compound; space group; system; theory; remark; result
ordered Cd0.25Zn0.75Te; P-43m; -; r2SCAN+rVV10 and r2SCAN; -; "Fröhlich α (electrons) 0.263; conduction-band polaron binding energy 6.3 meV; conduction-band polaron mass 0.12 m_e; dimensionless Fröhlich hole–phonon coupling constant 0.580; binding energy E_pol of a hole polaron 14 meV; polaron-renormalised hole mass 0.64 m_e"
AuAgS4; P2/c; temp. 600 K; r2SCAN meta-GGA; -; "median phonon group velocity (heat-carrying modes, minimum-κ direction) 1.2 km s⁻¹; τ_median of heat carriers along the axis of smallest κ 16 ps"
Nb3Ca13Si8O36; P1; -; r2SCAN meta-GGA; -; "elastic constant C11 200 GPa; elastic constant C12 69.7 GPa; elastic constant C13 57.0 GPa; elastic constant C22 182 GPa; elastic constant C23 71.8 GPa; elastic constant C33 149 GPa"
Ba2SbTe5; I4mm; -; r2SCAN+rVV10; -; "ratio of absorption cross-section to particle volume for a small sphere suspended in water at wavelengths of 400 to 700 nm 24 μm²/μm³; ratio of absorption cross-section to particle volume for a small sphere suspended in water at wavelengths of 700 to 1350 nm 7.8 μm²/μm³"
NiCoAs2; P-3m1; -; r2SCAN meta-GGA; -; magnetic moment per atom 0.00 Bohr magnetons per atom
Sc6Se2S; P21/c; (001) surface, ending in Sc over Sc and S and, on the other side, ending in Se over Sc; r2SCAN meta-GGA; -; "average surface energy 1.09 J/m²; average of the principal surface stresses (mean of both faces, tension positive) 0.8 N/m"
Sr5In9; R-3m; -; r2SCAN meta-GGA; -; computed VBM–CBM gap 0.00 eV
KAsF6; R-3; -; r2SCAN meta-GGA; -; elastic constant C15 -0.6 GPa
Ag2BeGeSe4; I-4; -; r2SCAN with spin–orbit coupling; The undoped crystal's own electrons and holes change the coefficient by 10 μV/K or more up to 10¹⁸ per cm³ at 900 K, and the second set's often at heavier doping and lower temperature too. Those values hang on the gap, and on giving electrons and holes the same relaxation time. r2SCAN usually makes a gap too narrow. HSE06 gives these bands a gap of 1.63 eV; "intrinsic σ/τ at 600 K 0.00011 ×10¹⁸ per Ω m s; intrinsic σ/τ at 900 K 0.0080 ×10¹⁸ per Ω m s"
δ-SnAu; P6_3/mmc; dilute Si impurity; r2SCAN meta-GGA; it replaces Sn; "dissolution enthalpy under solute-saturated conditions 0.67 eV; volume change -9.6 Å³ per solute atom"
ordered inverse spinel SnZn2O4; P4_122; V(O), Wyckoff 8d, x = 0.01, y = 0.26, z = 0.76, optimal growth conditions for forming this defect; r2SCAN with HSE06 band edges; further charges may be stable; formation energy for EF in the middle of the band gap 0.09 eV
scheelite WSrO4; I4_1/a; -1.5% uniaxial deformation along [110]; optB88-vdW; -; volume 14.8 Å³ per atom
TaTl2F7; P2_1/c; -; r2SCAN meta-GGA; -; "EST (hole) 1.66 eV; depth of the hole polaron level 3.62 eV"
Ni3Ta; Pmmn; -; r2SCAN meta-GGA; -; "Drude plasma energy ħΩ_p 3.56 eV; RMS Fermi velocity 3.17 ×10⁵ m/s; electrical resistivity times electron MFP 13.8 ×10⁻¹⁶ Ω m²; min. plasma freq. 2.74 eV; ħω_p (max) 4.00 eV; ρλ product along the best axis 10.3 ×10⁻¹⁶ Ω m²"
VAsTe; Immm; -; r2SCAN meta-GGA; -; largest sphere-integrated spin magnetic moment 1.30 μB
HfSe2O6; R3; -; r2SCAN+rVV10; -; "computed minimum direct band gap 4.63 eV; computed band gap including spin-orbit coupling 4.07 eV"
PaGaHgO5; C2/c; -; r2SCAN meta-GGA; -; "Vzz(Ga) 5.01 ×10²¹ V/m²; asymmetry parameter of the electric field gradient at Ga 0.59; absolute value of the nuclear quadrupole coupling constant of gallium 20.7 MHz; position of the highest-frequency peak in the gallium NQR spectrum 10.9 MHz"
Al9Ir2; P2_1/c; -; r2SCAN meta-GGA; -; "ratio of absorption cross-section to particle volume for a small sphere suspended in water at wavelengths of 400 to 700 nm 9.7 μm²/μm³; ratio of absorption cross-section to particle volume for a small sphere suspended in water at wavelengths of 700 to 1350 nm 3.7 μm²/μm³"
PtPd2Ba2; Immm; -; r2SCAN meta-GGA; -; "Drude plasma energy ħΩ_p 1.52 eV; RMS Fermi velocity 3.10 ×10⁵ m/s; electrical resistivity times electron MFP 81.5 ×10⁻¹⁶ Ω m²; min. plasma freq. 1.38 eV; ħω_p (max) 1.73 eV; ρλ product along the best axis 65.7 ×10⁻¹⁶ Ω m²"
monolayer antimonene/Ti2CCl2 interface; -; -; r2SCAN+rVV10; -; "energy per unit area to separate the interface into unrelaxed slabs 0.212 J/m²; interlayer distance 3.637 angstrom; work function Φ of the contact 4.374 eV; change in E_vac after adding the 2D layer 0.078 eV"
NiFe13; Amm2; ε_biax = +0.75% in the (100) plane; DFT (PBEsol); doubtful; "lattice parameter a 3.867 angstrom; unit cell dimension b 2.439 angstrom; lattice parameter c 29.97 angstrom; mass density 9.220 g/cm³; mean nearest-neighbor separation 2.390 angstrom; d_min(Fe–first shell) 2.378 angstrom"
HgAuHf4C2; P-6m2; -; DFT (PBEsol); -; density of electronic states g(E) within roughly 0.2 eV on either side of the Fermi level 0.516 states/eV per atom
amorphous Al49Y24Hf18Zr9 oxide; -; -; r2SCAN+rVV10; "a learned potential made the glass; this method failed its lab check; its conductivities tend to be low"; "Allen-Feldman thermal conductivity at 300 K 0.921 W m-1 K-1; thermal diffusivity a (T = 300 K) 0.385 mm²/s"
Sr8N4F3; C2/m; -; r2SCAN meta-GGA; -; "average Bader volume of Sr 19.9 Å³; average Bader volume of N 22.4 Å³; average Bader volume of F 16.2 Å³"